Calculations on Ho4Ir7Ge6 (#229) with r²SCAN yield an optical reflectivity R at 450 nm of 50 %, an optical reflectivity R at 550 nm of 51 %, an optical reflectivity R at 633 nm of 47 % and an optical reflectivity R at 650 nm of 47 %.
With r²SCAN, we obtain for Zr2Cu3Zn4 (#69) an optical reflectivity R at 450 nm of 58 %, an optical reflectivity R at 550 nm of 62 %, an optical reflectivity R at 633 nm of 63 % and an optical reflectivity R at 650 nm of 62 %.
With r²SCAN, we obtain for Mg2Pd2Pt4B (#139) an optical reflectivity R at 450 nm of 58 %, an optical reflectivity R at 550 nm of 63 %, an optical reflectivity R at 633 nm of 68 % and an optical reflectivity R at 650 nm of 68 %.
Calculations on TaNiP (#11) with r²SCAN yield an optical reflectivity R at 450 nm of 50 %, an optical reflectivity R at 550 nm of 48 %, an optical reflectivity R at 633 nm of 48 % and an optical reflectivity R at 650 nm of 48 %.
With r²SCAN, we obtain for NiCuSn2 (#164) an optical reflectivity R at 450 nm of 63 %, an optical reflectivity R at 550 nm of 63 %, an optical reflectivity R at 633 nm of 60 % and an optical reflectivity R at 650 nm of 61 %.
Calculations on SrAg3Al (#63) with r²SCAN yield an optical reflectivity R at 450 nm of 62 %, an optical reflectivity R at 550 nm of 70 %, an optical reflectivity R at 633 nm of 71 % and an optical reflectivity R at 650 nm of 71 %.
Calculations on BaCuIn2Sn (#107) with r²SCAN yield an optical reflectivity R at 450 nm of 62 %, an optical reflectivity R at 550 nm of 57 %, an optical reflectivity R at 633 nm of 58 % and an optical reflectivity R at 650 nm of 57 %.
Calculations on LaAgAl3 (#107) with r²SCAN yield an optical reflectivity R at 450 nm of 56 %, an optical reflectivity R at 550 nm of 58 %, an optical reflectivity R at 633 nm of 60 % and an optical reflectivity R at 650 nm of 60 %.